First-principles data

| compound | space group | theory | result |
|---|---|---|---|
| V5W6Mo | Immm | r2SCAN meta-GGA | avg. Bader vol. (V) 10.1 Å3; avg. Bader vol. (W) 18.3 Å3; avg. Bader vol. (Mo) 15.0 Å3 |
| FrBrCl | I4/mmm | r²SCAN+rVV10 shifted to the HSE06 gap | calculated absorption onset relative to the band gap 0.00 eV; direct-transition absorption onset at α = 10 × 10⁴ cm⁻¹ 3.31 eV; α_dir(589 nm) 0.00 per μm; theoretical maximum power conversion efficiency of a 0.5 μm thick solar cell from direct absorption 2.3 % |